{"formula": "SnC2N4", "sg": "Pn-3m, cubic", "xc": "HSE06+BSE", "exciton binding energy (lowest direct state) [eV]": 1.774, "spectral position of the lowest-energy bright exciton [eV]": 4.011, "photon energy at which the absorption coefficient reaches 10 μm⁻¹ [eV]": 3.847, "R at 589 nm [%]": 7.191, "index of refraction at 589 nm": 1.733}
{"formula": "Zn2ZrTi2SnO10", "sg": "Cm, monoclinic", "xc": "G0W0+BSE", "exciton binding energy (lowest direct state) [eV]": 0.820, "spectral position of the lowest-energy bright exciton [eV]": 4.314, "refractive index at λ = 589 nm from the Bethe–Salpeter equation": 2.077}